First-principles data

- CrCo2ZnC [P4/mmm]: r²SCAN (ρλ)_max (worst transport axis) 24.5 ×10⁻¹⁶ Ω m², current spin polarization -26 %
- LaCu2GeP [P4/nmm]: r²SCAN (ρλ)_max (worst transport axis) 210 ×10⁻¹⁶ Ω m²
- YPd [Pnma]: r²SCAN (ρλ)_max (worst transport axis) 22.3 ×10⁻¹⁶ Ω m²
- Fe5RuIr6 [Immm]: r²SCAN (ρλ)_max (worst transport axis) 17.1 ×10⁻¹⁶ Ω m², current spin polarization 13 %
- Zr3P [Pnma]: r²SCAN (ρλ)_max (worst transport axis) 26.4 ×10⁻¹⁶ Ω m²
- Ti4NbRu [C2/m]: r²SCAN (ρλ)_max (worst transport axis) 18.1 ×10⁻¹⁶ Ω m², current spin polarization 0.0 %
- InSn5 [P-1]: r²SCAN (ρλ)_max (worst transport axis) 10.4 ×10⁻¹⁶ Ω m²
- CaMg3Cu8 [R3m]: r²SCAN (ρλ)_max (worst transport axis) 13.5 ×10⁻¹⁶ Ω m²
- Mg5Ag6Ga [Immm]: r²SCAN (ρλ)_max (worst transport axis) 13.1 ×10⁻¹⁶ Ω m²
- Eu3AsSe2 [Immm]: r2SCAN+rVV10 (ρλ)_max (worst transport axis) 43.7 ×10⁻¹⁶ Ω m², current spin polarization 100 %
- Sc3Co2Sn4 [C2/m]: r²SCAN (ρλ)_max (worst transport axis) 41.5 ×10⁻¹⁶ Ω m²
- Ti2MnNiPt2Ga2 [P-4m2]: r²SCAN (ρλ)_max (worst transport axis) 33.9 ×10⁻¹⁶ Ω m², current spin polarization 0.0 %
- MgAg4 [C2/m]: r²SCAN (ρλ)_max (worst transport axis) 10.6 ×10⁻¹⁶ Ω m²
- Y2SnGe [P21/m]: r²SCAN (ρλ)_max (worst transport axis) 82.0 ×10⁻¹⁶ Ω m²
- Ca4Ir3 [C2/c]: r²SCAN (ρλ)_max (worst transport axis) 48.0 ×10⁻¹⁶ Ω m²
- Sr2Pd6AlSi [C2/m]: r²SCAN (ρλ)_max (worst transport axis) 29.3 ×10⁻¹⁶ Ω m²
- Ta2Pd3Pt2 [C2/m]: r²SCAN (ρλ)_max (worst transport axis) 30.2 ×10⁻¹⁶ Ω m²
- Mg2Pd8Ga [C2/m]: r²SCAN (ρλ)_max (worst transport axis) 27.2 ×10⁻¹⁶ Ω m²
- Zr2MoB2 [P4/mbm]: r²SCAN (ρλ)_max (worst transport axis) 16.0 ×10⁻¹⁶ Ω m²
- Ba6Te5 [C2/m]: r2SCAN+rVV10 (ρλ)_max (worst transport axis) 82.7 ×10⁻¹⁶ Ω m², current spin polarization 3 %
- Zr3Pd2 [P4/mbm]: r²SCAN (ρλ)_max (worst transport axis) 24.1 ×10⁻¹⁶ Ω m²
- Ca3Ir2Ge2 [Pbcm]: r²SCAN (ρλ)_max (worst transport axis) 94.8 ×10⁻¹⁶ Ω m²
- PbRe2O6 [R-3m]: r²SCAN (ρλ)_max (worst transport axis) 143 ×10⁻¹⁶ Ω m²
- La3Ru [Cmcm]: r²SCAN (ρλ)_max (worst transport axis) 24.1 ×10⁻¹⁶ Ω m²
- Ag2Zn [I4/mmm]: r²SCAN (ρλ)_max (worst transport axis) 10.5 ×10⁻¹⁶ Ω m²
- Co2Sb3 [R-3c]: r²SCAN (ρλ)_max (worst transport axis) 26.3 ×10⁻¹⁶ Ω m², current spin polarization 45 %
- Ti2VNi9 [P4/mmm]: r²SCAN (ρλ)_max (worst transport axis) 43.7 ×10⁻¹⁶ Ω m², current spin polarization 2 %
- TaW3 [Immm]: r²SCAN (ρλ)_max (worst transport axis) 11.8 ×10⁻¹⁶ Ω m²
- Hf4GaBi [I422]: r²SCAN (ρλ)_max (worst transport axis) 36.4 ×10⁻¹⁶ Ω m²
- Y8Ag2Zn [C2/m]: r²SCAN (ρλ)_max (worst transport axis) 42.4 ×10⁻¹⁶ Ω m², current spin polarization 4 %
- RhPt3Al [Cmcm]: r²SCAN (ρλ)_max (worst transport axis) 36.9 ×10⁻¹⁶ Ω m²
- lanthanum digermanide [Cmmm]: r²SCAN (ρλ)_max (worst transport axis) 21.4 ×10⁻¹⁶ Ω m²